1. Ba2Au5Si2 (P4/mmm): DFT (r2SCAN) V_zz(Si) 0.38 ×10²¹ V/m², asymmetry parameter of the electric field gradient at Si 0.00
2. BaGdF5 (C2/c): DFT (r2SCAN) V_zz(Ba) 5.81 ×10²¹ V/m², asymmetry parameter of the electric field gradient at Ba 0.71, magnitude of C_Q(Ba) 33.2 MHz, highest-frequency Ba NQR line 17.9 MHz, V_zz(Gd) 9.98 ×10²¹ V/m², asymmetry parameter of the electric field gradient at Gd 0.69